First-principles data

Calculations on AlHgGd in P6_3/mmc with MACE-MPA-0 (machine-learned potential) yield a unit-cell volume (6 atoms) of 138.5 Å³ and a volume per atom of 23.08 Å³.
With HSE06, we obtain for NiRuW2 in P4/mmm a unit-cell volume of 55.01 Å³, a number of formula units Z of 1 and a volume per atom of 13.75 Å³.
With PET-OMat-S (machine-learned potential), we obtain for IrMo5 in Cmmm a unit-cell volume of 187.9 Å³ and a number of atoms in the cell of 12.
Calculations on Sr2Mg3S5 in I4/mmm with r2SCAN yield a unit-cell volume of 476.6 Å³, a number of formula units Z of 2 and a volume per atom of 23.83 Å³.
With LDA, we obtain for Ga2B2As2PSb in P2 a unit-cell volume (Z = 1) of 143.7 Å³.
With r2SCAN, we obtain for VCd2BiO6 in Cmc2_1 a unit-cell volume (Z = 4) of 561.2 Å³ and a volume per atom of 14.03 Å³.
Calculations on W4S5Se3 in P3m1 with r2SCAN+D3(BJ) yield a unit-cell volume of 226.5 Å³ and a number of atoms in the cell of 12.
With r2SCAN, we obtain for AlBNP in P3m1 a unit-cell volume of 45.99 Å³ and a number of atoms in the cell of 4.
Calculations on tetradymite-type Sb2SeTe2 with PET-OMat-S+D3(BJ) (machine-learned potential) yield a unit-cell volume (hexagonal axes, 15 atoms) of 450.4 Å³.
With PET-OMat-S (machine-learned potential), we obtain for CuRh5 in P4/mmm a unit-cell volume (Z = 1) of 82.42 Å³.
With PET-OMat-S (machine-learned potential), we obtain for PdTi2Si2 in Immm a unit-cell volume of 151.0 Å³, a number of formula units Z of 2 and a volume per atom of 15.10 Å³.
Calculations on Ag3AsO4 in P-43n with revTPSS yield a unit-cell volume (Z = 2) of 231.5 Å³.